Cs20Li2Cu8GeNb8MoTe40 in C2, monoclinic
functional: r2SCAN
V/N: 41 Å³/atom

Pd5Zn4Al in P4/mmm
functional: r2SCAN
electronic density of states near the Fermi level (within about 0.2 eV): 0.374 states/eV per atom

LaRhPtIn in P-6m2, hexagonal
functional: r2SCAN
La 5d contribution to N(EF) in states per eV per La atom: 0.62
La 4f contribution to N(EF) in states per eV per La atom: 0.050
Rh 4d contribution to N(EF) in states per eV per Rh atom: 0.45
Pt 5d contribution to N(EF) in states per eV per Pt atom: 0.15
In 5s contribution to N(EF) in states per eV per In atom: 0.056
In 5p contribution to N(EF) in states per eV per In atom: 0.40

K2Na2CeO4 in C2/m, monoclinic
functional: r2SCAN shifted to the HSE06 gap
threshold energy for direct absorption of 1 per micrometer: 3.89 eV
computed absorption onset relative to the band gap: 0.17 eV
threshold energy for direct absorption of 10 per micrometer: 4.12 eV
absorption coefficient at 589 nm from direct transitions: 0.00 per μm
maximum theoretical PV efficiency for a 0.5-micrometer-thick absorber (direct absorption only): 0.2 %

(110) Cr4GeS8 surface in F-43m, cubic, outermost layer S (out of CrS2), subsurface CrS (out of CrS2) and Cr2GeS4, from the bulk band edges
functional: r2SCAN
surface IP: 5.8 eV

Na2MgSi in F-43m, cubic
functional: perturbation theory (r2SCAN)
high-frequency dielectric constant ε∞ used in the AMSET calculation: 14.4

Ag3AsO4 in P-43n, cubic, -3% equibiaxial strain in (001), other strain components zero
functional: WC
electronic density of states near the Fermi level (within about 0.4 eV): 0.295 states/eV per atom

Cs2Pb2O3 in I2_13, cubic
functional: HSE06
computed min. direct gap: 2.46 eV

YNiBC in P4/nmm, tetragonal, holes
functional: HSE06+SOC
thermoelectric power at 300 K and a carrier density of 1e+18 cm⁻³: -3 uV/K
thermoelectric power at 300 K and a carrier density of 1e+19 cm⁻³: -3 uV/K
thermoelectric power at 300 K and a carrier density of 1e+20 cm⁻³: -3 uV/K
thermoelectric power at 300 K and a carrier density of 1e+21 cm⁻³: -3 uV/K

Ca2AlRhO6 in C2/m, monoclinic
functional: r2SCAN
average QTAIM atomic volume of Ca: 11.2 Å³
average QTAIM atomic volume of Al: 3.1 Å³
average QTAIM atomic volume of Rh: 9.8 Å³
average QTAIM atomic volume of O: 11.9 Å³

NbSbF10 in P-1, triclinic
functional: r2SCAN+rVV10 shifted to the HSE06 gap
threshold energy for direct absorption of 1 per micrometer: 7.16 eV
computed absorption onset relative to the band gap: 0.14 eV
threshold energy for direct absorption of 10 per micrometer: 7.89 eV
absorption coefficient at 589 nm from direct transitions: 0.00 per μm
maximum theoretical PV efficiency for a 0.5-micrometer-thick absorber (direct absorption only): 0.0 %

Ca2RhTaO6 in P2_1/c, monoclinic, holes
functional: HSE06+SOC
(PF/τ)_max (300 K): 16 ×10¹⁰ W/(m K² s)
(PF/τ)_max (600 K): 27 ×10¹⁰ W/(m K² s)
(PF/τ)_max (900 K): 31 ×10¹⁰ W/(m K² s)

HfZr2Zn3 in I4/mmm, tetragonal, I4/mmm ordered phase, 56% dissimilar pairs
functional: optPBE-vdW
remark: doubtful: it includes the strain energy of another functional's geometry
formation energy per atom: -0.3 eV/atom

Cd2SiTe4 in I-42m, on the lattice of Mg2SiTe4
functional: PBEsol
remark: without LO-TO splitting
highest-frequency Γ mode without LO–TO splitting: 363 cm-1

Fe3Al2Ge3 in P-1, triclinic
functional: r2SCAN
electronic density of states at the Fermi level N(EF): 0.084 per eV per atom

In3GaF6 in Fmmm, orthorhombic
functional: r2SCAN
Ga–F nearest-neighbor distance: 1.89 Å
In–F nearest-neighbor distance: 2.59 Å